r2SCAN+rVV10 run on HgCd4S5 in I-4 finished: volume of the conventional unit cell = 502.8 Å³, number of formula units Z = 2
HSE06+D3 run on ordered Mg0.25Cd0.5Zn0.25Te in I-4 finished: volume of the conventional unit cell = 504.0 Å³, number of atoms in the cell = 16
GGA-PBEsol run on cubic SnSrO3 finished: volume of the conventional unit cell = 67.12 Å³, number of formula units Z = 1
GGA-PBE run on Pd2TaHfSi4 in Pm finished: volume of the conventional unit cell = 128.6 Å³, number of formula units Z = 1, volume per atom = 16.08 Å³
GGA-PBEsol run on beta-brass (ZnCu) finished: volume of the conventional unit cell (2 atoms) = 24.48 Å³, volume per atom = 12.24 Å³
GGA-PBEsol run on Au3PtKC6N6 in P312 finished: volume of the conventional unit cell (Z = 1) = 297.5 Å³
LDA run on V in P6/mmm finished: volume of the conventional unit cell = 38.11 Å³, number of atoms in the cell = 3
r²SCAN run on Sr3LuP3O12 in R3c finished: volume of the conventional unit cell (hexagonal axes) = 1622 Å³, number of formula units Z = 6
r2SCAN+rVV10 run on ordered PbI1.5Cl0.5 in P-3m1 finished: volume of the conventional unit cell = 486.5 Å³, number of atoms in the cell = 12, volume per atom = 40.54 Å³
PET-OMAD-S (machine-learned potential) run on Sn4Si7C in Pm finished: volume of the conventional unit cell = 264.0 Å³, number of atoms in the cell = 12
PET-OMAD-S+D3(BJ) (machine-learned potential) run on GaAlN2 in Pmc2_1 finished: volume of the conventional unit cell = 85.85 Å³, number of formula units Z = 2
GGA-PBE run on NbTi2CN2 in P-3m1 finished: volume of the conventional unit cell = 61.11 Å³, number of atoms in the cell = 6
r²SCAN run on RhPbBaGe2 in I4mm finished: volume of the conventional unit cell = 238.1 Å³, number of formula units Z = 2, volume per atom = 23.81 Å³
r2SCAN+rVV10 run on V2CaO6 in C2/m finished: volume of the conventional unit cell = 217.1 Å³, number of formula units Z = 2
r²SCAN run on Cu3Ta in Pm-3m finished: volume of the conventional unit cell = 53.80 Å³, number of formula units Z = 1
AM05 run on cubic InN finished: volume of the conventional unit cell (8 atoms) = 126.7 Å³, volume per atom = 15.84 Å³
PET-OMat-S (machine-learned potential) run on ordered In0.5Ga0.5Te0.5Se0.5 in P2/m finished: volume of the conventional unit cell = 317.5 Å³, number of atoms in the cell = 12, volume per atom = 26.46 Å³
r²SCAN run on MgCu2-type Ni2Y finished: volume of the conventional unit cell (Z = 8) = 361.2 Å³, volume per atom = 15.05 Å³
MACE-MPA-0 (machine-learned potential) run on MoTiC in R3m finished: volume of the conventional unit cell (hexagonal axes, 9 atoms) = 112.4 Å³, volume per atom = 12.49 Å³
LDA run on AlB2-type NbB2 in P6/mmm finished: volume of the conventional unit cell (3 atoms) = 26.89 Å³
r²SCAN run on Ir4Pt in I4/m finished: volume of the conventional unit cell = 144.1 Å³, number of formula units Z = 2, volume per atom = 14.41 Å³
MACE-MPA-0 (machine-learned potential) run on GeSc2Se2Te2 in I-4m2 finished: volume of the conventional unit cell (Z = 2) = 373.8 Å³, volume per atom = 26.70 Å³
r²SCAN run on Ru2Y4Mg3 in P2/m finished: volume of the conventional unit cell = 225.7 Å³, number of formula units Z = 1
HSE06 run on Mg2NCl in R-3m finished: volume of the conventional unit cell (hexagonal axes, 12 atoms) = 167.2 Å³
GGA-PBEsol run on Sc3PO7 in R3m finished: volume of the conventional unit cell (hexagonal axes, 33 atoms) = 430.3 Å³
revTPSS run on TiTa2Sr3O9 in P-3m1 finished: volume of the conventional unit cell (15 atoms) = 193.8 Å³
r²SCAN run on bcc Ta finished: volume of the conventional unit cell (2 atoms) = 36.34 Å³
r²SCAN run on In3PAsSb in Imm2 finished: volume of the conventional unit cell = 355.8 Å³, number of atoms in the cell = 12, volume per atom = 29.65 Å³
PET-OMAD-S (machine-learned potential) run on RhMoZr6 in I4/mmm finished: volume of the conventional unit cell (16 atoms) = 315.8 Å³
CHGNet 0.3.0 (machine-learned potential) run on Co2CaP2 in I4/mmm finished: volume of the conventional unit cell = 139.8 Å³, number of formula units Z = 2
GGA-PBEsol run on Sn2In3Ni3 in Pmm2 finished: volume of the conventional unit cell (8 atoms) = 157.4 Å³
LDA run on alpha-SbO2 finished: volume of the conventional unit cell (24 atoms) = 302.9 Å³